Simulation summary

r²SCAN gives LiAc2PtO6 in P21/c a magnetisation of 0.092 T and a spin polarisation at Fermi level of -99 %. r²SCAN+U+rVV10 gives RbZnCrCl₆ in P312 a magnetisation of 0.14 T. r²SCAN predicts that Sr₂LaNp₃N₈ in Cm has a magnetisation of 0.095 T and a spin polarisation at Fermi level of 100 %. r²SCAN predicts that Mn₂Co₂Pd₂GaAl in P4̄m2 has a magnetisation of 1.13 T and a spin polarisation at Fermi level of 46 %. r²SCAN+rVV10 gives K₃NpCl₇ in Cm a magnetisation of 0.10 T. r²SCAN+U gives Mg₃Ni₃MnO₈ in R3̄m a magnetisation of 0.24 T. r²SCAN predicts that Ca₄Ni₂RuC₅ in C2/m has a magnetisation of 0.018 T and a spin polarisation at Fermi level of 11 %. r²SCAN predicts that Mn₂Co₂IrPdAl₂ in P4̄m2 has a magnetisation of 1.04 T and a spin polarisation at Fermi level of 42 %. r²SCAN+rVV10 predicts that C₂₀H₁₈F₄N₂NiO₆ in P1̄ has a magnetisation of 0.047 T.